Computed values

tetragonal Sr2CrTaO6 in No. 87 was studied in Hartree-Fock (remark: not the ground state), where its unit-cell volume equals 251.6 Å³ and its number of atoms in the cell equals 20. Within SevenNet-l3i5 (machine-learned potential), CuPt-ordered Ga2PAs is found to have a unit-cell volume (hexagonal axes) of 265.6 Å³, a number of formula units Z of 3 and a volume per atom of 22.13 Å³. Within GFN1-xTB (tight binding), CuBr in Fm-3m is found to have a unit-cell volume (8 atoms) of 159.3 Å³ and a volume per atom of 19.92 Å³. Within r2SCAN meta-GGA, trigonal CGe8Si3 in No. 156 is found to have a unit-cell volume (Z = 1) of 242.3 Å³ and a volume per atom of 20.19 Å³.